DFT results

r2SCAN meta-GGA run on Rh7Fe (space group Fm-3m, No. 225) finished: formation energy = -0.07 eV/atom
r2SCAN meta-GGA run on cubic Laves phase Rh2La finished: formation energy = -0.73 eV/atom
PET-MAD-S 1.6 (machine-learned potential) run on Sr2ScLaIr (space group P4/mmm) finished: formation energy = 0.05 eV/atom
r2SCAN meta-GGA run on platinum monoboride (space group I4/mmm, No. 139) finished: formation energy = -0.23 eV/atom
r2SCAN meta-GGA run on CuPO4 (space group C2/c) finished: formation energy = -1.59 eV/atom
r2SCAN+rVV10 run on Rb4Cu3Cl10 (space group I4/mmm) finished: formation energy = -1.54 eV/atom
r2SCAN meta-GGA run on calcium metagermanate (space group P21/c, No. 14) finished: formation energy = -2.50 eV/atom; vs experiment: CaGeO3 (triclinic, P-1): formation enthalpy = -1285.3 kJ/mol (298 K)
DFT-LDA run on Sn2VS6 (space group R-3, No. 148) (remark: doubtful: it includes the strain energy of another functional's geometry) finished: formation energy = -0.60 eV/atom
HSE06+D3(BJ) run on IrTeBr (space group P3m1, No. 156) finished: formation energy = -0.45 eV/atom
r2SCAN meta-GGA run on Pb2UTeO8 (space group P21/c) finished: formation energy = -1.97 eV/atom
SevenNet-l3i5 (machine-learned potential) run on ZnPt6Sc (space group P4/mmm, No. 123) finished: formation energy = -0.71 eV/atom
r2SCAN meta-GGA run on Zn4Cu4Ni (space group I4/mmm, No. 139) finished: formation energy = -0.10 eV/atom
r2SCAN meta-GGA run on Al8Ag8SeS15 (space group C2, No. 5) finished: formation energy = -0.91 eV/atom
r2SCAN+U run on FeVP2O8 (space group P1, No. 1) finished: formation energy = -2.37 eV/atom
r2SCAN meta-GGA run on Al6RhSr (space group P4/mmm, No. 123) finished: formation energy = -0.46 eV/atom
r2SCAN+U run on TaTi4Ba5O15 (space group Cmmm, No. 65) finished: formation energy = -3.40 eV/atom
HSE06 hybrid DFT run on MoNdO4 (space group P21/c, No. 14) finished: formation energy = -2.62 eV/atom
DFT-LDA run on Ni2VSi3 (space group Fmmm, No. 69) (remark: doubtful: it includes the strain energy of another functional's geometry) finished: formation energy = -0.34 eV/atom
HSE06+D3(BJ) run on Hf3Se4Te2 (space group C2/m) finished: formation energy = -1.34 eV/atom
BEEF-vdW run on PtPdFe2Ti4Sb4 (space group I-4, No. 82) (remark: doubtful: it includes the strain energy of another functional's geometry) finished: formation energy = -0.54 eV/atom
r2SCAN meta-GGA run on Zr2Fe3Si4 (space group Cmce) finished: formation energy = -0.56 eV/atom
r2SCAN+D4 run on Sb16Te3 (space group R-3m, No. 166) finished: formation energy = -0.03 eV/atom
r2SCAN+rVV10 run on Tl2HgS4 (space group Pnma) finished: formation energy = -0.13 eV/atom
r2SCAN+U run on V2OF5 (space group P1, No. 1) finished: formation energy = -3.04 eV/atom